Computed values

BEEF-vdW run on AlCaSiN3 [Cc] finished: formation energy per atom = -1.3 eV per atom
DFT-r2SCAN run on Fe0.5Mn0.5Al6 [Cmcm], random substitutional alloy finished: formation energy per atom = -0.1 eV per atom
DFT (LDA) run on SnAg2As2 [P-3m1] (remark: doubtful: it includes the strain energy of another functional's geometry) finished: formation energy per atom = 0.1 eV per atom
DFT-r2SCAN run on Au7Sb [C2/m] finished: formation energy per atom = 0.1 eV per atom
rev-vdW-DF2 run on BiPdLa [F-43m] finished: formation energy per atom = -1.0 eV per atom
r2SCAN, corrected for spin-orbit coupling run on IrSe2 [Pnma] finished: formation energy per atom = -0.4 eV per atom
r2SCAN+SOC run on InCu2Au3 [P-6m2] finished: formation energy per atom = 0.1 eV per atom
DFT-r2SCAN run on Sc2CuGa3 [Pmm2] finished: formation energy per atom = -0.6 eV per atom
DFT-r2SCAN run on AlNiPt2 [I4/mmm] finished: formation energy per atom = -0.7 eV per atom
r2SCAN+rVV10 run on AgPtSb6 [C2/m] finished: formation energy per atom = -0.1 eV per atom
DFT-r2SCAN run on Ag2Mg9Na [I41/amd] finished: formation energy per atom = 0.0 eV per atom
MACE-MPA-0 (machine-learned potential) run on RhBa [P63/mmc] finished: formation energy per atom = -0.1 eV per atom
r2SCAN+rVV10 run on InZnCdSbTe2 [Pmn21] finished: formation energy per atom = -0.4 eV per atom
vdW-DF2 run on AgPdTi2 [Fm-3m] finished: formation energy per atom = -0.1 eV per atom
r2SCAN+D4 run on Th3P4-type La3S4 finished: formation energy per atom = -2.5 eV per atom [measured: formation enthalpy -401 kcal/mol, or -2.48 eV/atom (298 K)]
SOGGA run on CdMg3O4 [P4/nmm] finished: formation energy per atom = -2.2 eV per atom
r2SCAN+rVV10 run on TiBaTe3 [P63/mmc] finished: formation energy per atom = -1.3 eV per atom
DFT-r2SCAN run on Y5Mg4Ag [P4/mmm] finished: formation energy per atom = -0.1 eV per atom
DFT-r2SCAN run on Ga5Mn2Hf [I4/mmm] finished: formation energy per atom = -0.3 eV per atom
PET-MAD-S 1.6 (machine-learned potential) run on Hg3Cd3Se5Te [P3m1] finished: formation energy per atom = -0.5 eV per atom
DFT-r2SCAN run on MnTi2Sc [P4/mmm] finished: formation energy per atom = 0.0 eV per atom
DFT-r2SCAN run on CoSc2Si3 [Cm] finished: formation energy per atom = -0.7 eV per atom
DFT-r2SCAN run on Al8PdTi2 [P4/mmm] finished: formation energy per atom = -0.4 eV per atom
r2SCAN+rVV10 run on RbAgTe [P63/mmc] finished: formation energy per atom = -0.7 eV per atom